Formula	Space group	Functional	450 nm reflectance [%]	550 nm reflectance [%]	633 nm reflectance [%]	650 nm reflectance [%]
GaNb2Ru3	Cmmm, orthorhombic	r2SCAN	60	58	53	53
Al3InPt2Sc2	Cm, monoclinic	r2SCAN	48	53	55	56
Ca2GaPd4Sb3	P-4m2, tetragonal	r2SCAN	28	57	63	64
Ca2MgZn3	P63/mmc	r2SCAN	74	76	81	81
GaInIr	Pnma, orthorhombic	r2SCAN	44	47	49	51
Ag2RuV	P4/nmm, tetragonal	r2SCAN	62	62	63	64
Ga2Pt4ScZr	P-6m2, hexagonal	r2SCAN	48	37	45	46
CuIn7La2	P4mm, tetragonal	r2SCAN	64	62	62	62
AuPd9Ta2	P4/mmm, tetragonal	r2SCAN	60	62	64	64
B4Pt6Sr	P-3m1, trigonal	r2SCAN	37	45	51	50
Ga3InLa2Pt4	P-4m2, tetragonal	r2SCAN	42	54	55	55
ZnAl2	Pnma	r2SCAN	87	85	79	77
BiCu2Se3	C2/m, monoclinic	r2SCAN+rVV10	41	38	35	35
Hf6MnRu5	Immm, orthorhombic	r2SCAN	50	53	53	52
AgLaSrZn	F-43m, cubic	r2SCAN	37	66	52	52
BiNb2Pd9	P4/mmm, tetragonal	r2SCAN	58	62	62	61
Fe3Nb2Ni	P6_3/mmc, hexagonal	r2SCAN	63	63	64	65
Ge4Pd5Pt4	I4/m, tetragonal	r2SCAN	50	54	56	57
Al3Au3Y	P2_1/m, monoclinic	r2SCAN	52	51	50	51
La4Se3S	Cmmm	r2SCAN+rVV10	19	20	49	56
Al7Cu16Er6	Fm-3m, cubic	r2SCAN	51	56	64	65
SbTe3Y4	Cmmm, orthorhombic	r2SCAN+rVV10	25	18	14	14
AgNTiZr2	P4/mmm, tetragonal	r2SCAN	53	49	52	51
Pt2RhSb	P4/mmm, tetragonal	r2SCAN	60	62	63	63